Formula; Symmetry; Functional; Result
C6H6Cl3N3O2; P21/c; r²SCAN+rVV10; unit cell volume (Z = 4) 948.8 Å³
Ge2C; Imma, no. 74; PET-MAD-S 1.6 (machine-learned potential); "unit-cell volume (12 atoms) 182.4 Å³; volume per atom 15.20 Å³"
ZnMo2O4; C2/c; r²SCAN+U; "unit-cell volume 680.4 Å³; number of atoms in the cell 56"
NbRu3Si2; P4/mmm, no. 123; TPSS; "unit cell volume 81.01 Å³; number of atoms in the cell 6"